We ran HISS on AgCuGa2SeSTe2 (space group P1) and found that its unit-cell volume is 200.6 Å³ and its number of atoms in the cell is 8.
When MnNa2O6Te (space group R3, rhombohedral) is calculated with r²SCAN+U, the cell volume V (hexagonal axes, 30 atoms) is 359.1 Å³.
When Hf2S10Sn3 (space group C2/m, monoclinic) is calculated with r²SCAN+D3(BJ), the volume of the conventional unit cell (Z = 2) is 685.7 Å³ and the volume per atom is 22.86 Å³.
We ran HSE06+D3(BJ) on MoS4Ta (space group Pmma, orthorhombic) and found that its unit cell volume (12 atoms) is 210.0 Å³ and its volume per atom is 17.50 Å³.
When Pd2Sn7Sr3 (space group Cmmm, orthorhombic) is calculated with DFT-r2SCAN, the cell volume V (Z = 2) is 649.9 Å³.
We ran DFT-r2SCAN on AlMnTa (space group Cmcm, orthorhombic) and found that its unit cell volume is 358.8 Å³ and its number of atoms in the cell is 24.
We ran DFT-r2SCAN on I2KTl (space group R-3m, rhombohedral) and found that its volume of the unit cell (hexagonal axes, 12 atoms) is 532.8 Å³.
When Dy4Ir7Ge6 (space group Im-3m) is calculated with DFT-r2SCAN, the volume of the conventional unit cell (Z = 2) is 581.4 Å³ and the volume per atom is 17.10 Å³.
When In3P2As (space group C222) is calculated with GFN1-xTB (tight binding), the cell volume (24 atoms) is 648.6 Å³.
We ran DFT-r2SCAN on HfInO6Ru (space group P4_2nm, tetragonal) and found that its cell volume (Z = 2) is 217.1 Å³ and its volume per atom is 12.06 Å³.
When CdO4Rb2Zn2 (space group C2/m, monoclinic) is calculated with DFT-PBEsol, the unit cell volume (Z = 2) is 284.7 Å³.
When Al3MnTi6 (space group P2_1/m, monoclinic) is calculated with DFT-r2SCAN, the unit cell volume (20 atoms) is 326.2 Å³.